r2SCANh gives Cu24PaAs7S32 (#111) a conventional cell volume (Z = 1) of 1175 Å³ and a volume per atom of 18.36 Å³.

HSE06 hybrid DFT predicts that antifluorite K2Te has a volume of the conventional unit cell of 550.1 Å³ and a number of formula units Z of 4.

MACE-MPA-0 (machine-learned potential) predicts that FeCo2Sn3 (#65) has a volume of the unit cell (12 atoms) of 207.0 Å³ and a volume per atom of 17.25 Å³.

PET-OMAD-S (machine-learned potential) gives SbAlP2 (#160) a volume of the unit cell (hexagonal axes) of 302.4 Å³ and a number of atoms in the cell of 12.

DFT-LDA gives cubic Ca3NAs a conventional cell volume of 101.9 Å³ and a number of atoms in the cell of 5.

DFT (PBEsol) predicts that Ba5Mn5O13 (P4/m) has a cell volume of 305.5 Å³, a number of atoms in the cell of 23 and a volume per atom of 13.28 Å³.

DFT (PBEsol) gives TiGe (F-43m) a unit cell volume of 191.2 Å³ and a number of formula units Z of 4.

r2SCAN+rVV10 gives RbMgAsS3 (#11) a unit cell volume (Z = 2) of 315.2 Å³.

r2SCAN meta-GGA predicts that brownmillerite Ca2Fe2O5 has a unit cell volume of 443.9 Å³ and a number of atoms in the cell of 36.

PET-MAD-S 1.6 (machine-learned potential) gives TiNiGa (#189) a unit cell volume of 122.7 Å³, a number of formula units Z of 3 and a volume per atom of 13.63 Å³.

r2SCAN meta-GGA gives Th5BS4 (#87) a volume of the unit cell of 467.8 Å³ and a number of atoms in the cell of 20.

HSE06+D3 gives Sb2SiTe4 (#166) a cell volume V (hexagonal axes, 21 atoms) of 590.7 Å³ and a volume per atom of 28.13 Å³.

r2SCAN+D3(BJ) gives zincblende BeSe a conventional cell volume (Z = 4) of 135.7 Å³ and a volume per atom of 16.96 Å³.

r2SCAN+U predicts that Mo20O49 (#1) has a unit-cell volume of 1226 Å³ and a number of atoms in the cell of 69.

r2SCAN meta-GGA gives Cu4GeS4 (#14) a cell volume of 1251 Å³, a number of atoms in the cell of 72 and a volume per atom of 17.37 Å³.

SevenNet-0+D3(BJ) (machine-learned potential) predicts that SbI3Cl2F6 (#2) has a unit cell volume (Z = 1) of 299.0 Å³.

PET-OMAD-S (machine-learned potential) predicts that Ba2BiTaO6 (#25) has a cell volume V (Z = 1) of 174.2 Å³ and a volume per atom of 17.42 Å³.

DFT (PBEsol) gives Fe13In2Ga (Amm2) a conventional cell volume of 393.7 Å³, a number of formula units Z of 2 and a volume per atom of 12.30 Å³.

r2SCAN meta-GGA predicts that ScCrSi (#62) has a unit cell volume (Z = 4) of 204.2 Å³.

DFT (PBEsol) gives Ni6CuInAu4 (#25) a unit cell volume (12 atoms) of 182.0 Å³.

BEEF-vdW predicts that AlSiP (#8) has a conventional cell volume (Z = 4) of 249.4 Å³.

DFT (PBE) gives La5Pb3 (#193) a volume of the unit cell of 568.9 Å³ and a number of atoms in the cell of 16.

r2SCAN+rVV10 predicts that PtSnSe (#198) has a unit-cell volume of 249.7 Å³ and a number of atoms in the cell of 12.

HSE06 hybrid DFT predicts that BaSr2NiO4 (#15) has a conventional cell volume of 528.1 Å³ and a number of atoms in the cell of 32.